r2SCAN meta-GGA predicts that Fe2MnP [I-4] has a Fe–P nearest-neighbor distance of 2.29 Å and a Mn–P nearest-neighbor distance of 2.30 Å.

r2SCAN meta-GGA predicts that Ca2Rh2In3 [C2/m] has a Rh–In nearest-neighbor distance of 2.67 Å and a Ca–Rh nearest-neighbor distance of 2.93 Å.

r2SCAN meta-GGA gives AlY2Zn [P4/mmm] an Y–Zn nearest-neighbor distance of 3.08 Å and an Y–Al nearest-neighbor distance of 3.13 Å.

r2SCAN meta-GGA gives GeSr4Zn3 [Pmm2] a closest Zn–Zn contact distance of 2.55 Å, a Zn–Ge nearest-neighbor distance of 2.66 Å, a Sr–Zn nearest-neighbor distance of 3.27 Å and a Sr–Ge nearest-neighbor distance of 3.32 Å.